Compound	Symmetry	Method	Result
Ti2AlSb	Pmmm	PBE	cell volume V 71.21 Å³; number of formula units Z 1
GaVF<sub>3</sub>	Pm-3m	HSE06	unit cell volume 71.24 Å³; number of formula units Z 1
Al<sub>5</sub>Sc<sub>3</sub>N<sub>8</sub>	Cm	PBEsol	unit-cell volume 374.6 Å³; number of atoms in the cell 32
ZrSi	Cmmm	r2SCAN	unit cell volume (4 atoms) 73.14 Å³
ZrCuRbS<sub>3</sub>	Cmcm	optB88-vdW	cell volume V (Z = 4) 540.5 Å³; volume per atom 22.52 Å³
Sn<sub>4</sub>Li<sub>2</sub>HfCa	P4/mmm	PET-OMAD-S (machine-learned potential)	conventional cell volume (Z = 1) 173.6 Å³
In<sub>2</sub>Al<sub>2</sub>V<sub>2</sub>Hf	Imm2	HSE06	volume of the unit cell 241.7 Å³; number of formula units Z 2
MoAlF<sub>6</sub>	R32	r2SCAN+U+rVV10	unit cell volume (hexagonal axes) 567.4 Å³; number of atoms in the cell 48
ZnAgMg<sub>2</sub>Ba	I4mm	PBEsol	volume of the conventional unit cell 253.5 Å³; number of atoms in the cell 10
Hg<sub>2</sub>CuCsSi<sub>2</sub>Te<sub>6</sub>	P-1	r2SCAN+rVV10	unit cell volume (24 atoms) 846.5 Å³
SmFeSn	P4/nmm	PET-OMat-S (machine-learned potential)	cell volume 138.4 Å³; number of formula units Z 2
ordered Zr2In0.5Ga0.5	C2/m	PET-OMat-S (machine-learned potential)	cell volume V 259.1 Å³; number of atoms in the cell 12; volume per atom 21.59 Å³
ScZr6Rh2	C2/m	r2SCAN	unit cell volume (Z = 2) 370.8 Å³
Ba3Bi2TeO9	P-3c1	MS2	cell volume 492.3 Å³; number of formula units Z 2
orthorhombic Ca<sub>2</sub>Ge	-	r2SCANh	volume of the conventional unit cell 334.0 Å³; number of atoms in the cell 12
MgTiIrGa	F-43m	MACE-MPA-0 (machine-learned potential)	unit-cell volume (16 atoms) 242.0 Å³; volume per atom 15.13 Å³
W<sub>4</sub>V	I4/mmm	r2SCAN	unit cell volume (10 atoms) 153.4 Å³
AcSBr	P4/nmm	r2SCANh	volume of the conventional unit cell (Z = 2) 192.1 Å³; volume per atom 32.02 Å³
IrSeSO8	Cm	rev-vdW-DF2	unit cell volume (22 atoms) 303.7 Å³; volume per atom 13.80 Å³
FeB-type TiSi	Pnma	AM05	conventional cell volume (8 atoms) 116.2 Å³; volume per atom 14.52 Å³
NiAs-type MgS	P63/mmc	r2SCAN	volume of the unit cell (4 atoms) 70.75 Å³
Hg<sub>2</sub>Pb<sub>2</sub>SSe<sub>3</sub>	Pm	PBE	conventional cell volume 240.9 Å³; number of atoms in the cell 8
LaFBr<sub>2</sub>	P6<sub>3</sub>/mmc	r2SCAN+D3(BJ)	unit cell volume (8 atoms) 214.2 Å³
CoCu3	Pm-3m	r2SCAN	cell volume V (Z = 1) 46.26 Å³